{"formula": "HfTiSi2", "sg": "Pmn21", "xc": "r²SCAN", "nearest neighbours (Si–Si) [Å]": 2.42, "nearest neighbours (Ti–Si) [Å]": 2.57, "nearest neighbours (Hf–Si) [Å]": 2.67}